Crystal; Space group; Theory; Remark; Result
B2NP; R3m; PET-MAD-S 1.6 (machine-learned potential); -; "unit-cell volume (hexagonal axes, 12 atoms) 106.0 Å³; volume per atom 8.833 Å³"
YInGa6N8; C2/m; PBEsol; -; "unit-cell volume (32 atoms) 339.5 Å³; volume per atom 10.61 Å³"
LiLaSn2; Cmcm; SevenNet-l3i5 (machine-learned potential); -; "unit cell volume (16 atoms) 408.9 Å³; volume per atom 25.56 Å³"
NbSe2; R3m; rev-vdW-DF2; -; "volume of the conventional unit cell (hexagonal axes) 387.3 Å³; number of formula units Z 6; volume per atom 21.52 Å³"
TaPtCoZn; F-43m; PET-OMat-S (machine-learned potential); not the ground state; "unit cell volume (Z = 4) 235.9 Å³; volume per atom 14.74 Å³"
BaBiNaNbO6; F-43m; PBEsol; -; conventional cell volume (40 atoms) 582.8 Å³
PtRuSc2; Fm-3m; PET-MAD-S 1.6 (machine-learned potential); -; "cell volume V 267.4 Å³; number of atoms in the cell 16"
CsB5O6(OH)4·2H2O; C2/c; r2SCAN+rVV10; -; unit cell volume (Z = 4) 1106 Å³
Sc3RuBr4; I41/a; r2SCAN+rVV10; -; "volume of the unit cell 3110 Å³; number of formula units Z 16"
AlIn4P5; I-4; PBE; -; "volume of the unit cell 503.3 Å³; number of formula units Z 2"
K2NiP; P-6m2; r2SCAN; -; unit cell volume (Z = 1) 112.8 Å³
KCaCu2Cl6; P-1; r2SCAN+U+rVV10; -; "unit cell volume 273.4 Å³; number of atoms in the cell 10"
Mo3W5; Im-3m; EAM (force field); -; "unit cell volume 254.4 Å³; number of atoms in the cell 16; volume per atom 15.90 Å³"
zirconium titanate; I-4m2; LDA; -; "cell volume 150.1 Å³; number of atoms in the cell 12"
PtSeI; P42/mmc; r2SCAN+rVV10; -; "cell volume V (12 atoms) 318.6 Å³; volume per atom 26.55 Å³"
GaMoSbSe5; P2_1/c; r2SCAN+rVV10; -; "unit-cell volume 1605 Å³; number of formula units Z 8"
In2S; R-3m; HISS; -; "unit cell volume (hexagonal axes) 447.4 Å³; number of atoms in the cell 18; volume per atom 24.86 Å³"
HfLaO6Sb; P312; r2SCAN; -; "unit cell volume 129.8 Å³; number of formula units Z 1; volume per atom 14.43 Å³"
AgMgPtZr; F-43m; r2SCAN; -; "cell volume (Z = 4) 287.7 Å³; volume per atom 17.98 Å³"
Si8VW3; C2/m; PBE; -; "unit-cell volume 323.2 Å³; number of formula units Z 2"
Nb5Pd4Au6; P42/n; r2SCAN; -; unit cell volume (30 atoms) 504.9 Å³
Au3Pd; Fmmm; PET-OMat-S (machine-learned potential); -; conventional cell volume (Z = 4) 275.2 Å³
O6Sr2TaTl; C2/m; r2SCAN; -; "unit cell volume 282.0 Å³; number of formula units Z 2"
Al3PtTi2; Cmmm; r2SCAN; -; unit cell volume (Z = 2) 184.6 Å³
Al2CuPt2Ru3; P4/mmm; PET-OMat-S (machine-learned potential); -; "cell volume V 112.6 Å³; number of atoms in the cell 8"
ilmenite sodium metabismuthate; R-3; r2SCAN; -; "unit cell volume (hexagonal axes, 30 atoms) 429.5 Å³; volume per atom 14.32 Å³"
hexagonal GaInO3; P6_3/mmc; r2SCAN; -; unit cell volume (Z = 2) 115.0 Å³
Pb3ZnSnS5; R3m; HSE06; -; "unit cell volume (hexagonal axes) 740.0 Å³; number of formula units Z 3"
Ta2Ge3; I4/mmm; PBEsol; -; unit cell volume (10 atoms) 160.5 Å³
KRhS2; P-3m1; PBEsol; -; "conventional cell volume 78.92 Å³; number of formula units Z 1"
La2MgPt4Zn3; P-4m2; r2SCAN; -; "volume of the conventional unit cell 195.5 Å³; number of formula units Z 1"
fluorite-type americium(IV) oxide; -; PBEsol+U; -; "volume of the unit cell 157.2 Å³; number of atoms in the cell 12"